## Fe2VSe4 (Cm)
r²SCAN results
E_above_hull: 66 meV per atom
cohesive energy E_c: 4.01 eV/atom
mass per unit volume: 5.90 g/cm^3

## AgDySe2 (I41md)
r²SCANh results
ΔE_f: -1.46 eV/atom

## InGa5P3As3 (P3m1), on the lattice of InGa5P3Sb3
MACE-MPA-0 (machine-learned potential) results
lowest zone-centre optic mode frequency (negative when imaginary): 34.98 cm⁻¹

## NbZr2Ge6 (C222)
r²SCAN results
unscreened Drude ħω_p: 4.34 eV
unscreened plasma energy (minimum over polarisation directions): 4.13 eV
lowest volume plasmon energy E_p: 18.28 eV
solar absorptance α_s (opaque): 42 %
T_vis of a 10 nm film: 15 %
spectral extent of optical hyperbolicity: 0.00 eV

## C6H18Cl2N18NiO4 (P3)
r²SCAN+rVV10 results
G-modulus: 7.5 GPa
Young's modulus of elasticity: 20.3 GPa
ν: 0.36
mass per unit volume: 2.01 g/cm^3
bulk modulus (K): 23.8 GPa
A^U: 1.7

## PtRh (Pmmn)
r²SCAN results
EFG tensor eigenvalue V_zz for Rh: -0.71 ×10²¹ V/m²

## Fm-3m BaO(100) on P-3m1 CaMg2Sb2(0001)
r²SCAN+rVV10 results
work of separation W_sep: 1.04 J/m²
minimum atom–atom distance between film and substrate: 2.01 Å
interfacial dipole shift: -2.35 eV

## Hg2Mg2SSe3 (P3m1)
GGA-PBEsol results
bulk elastic modulus: 51 GPa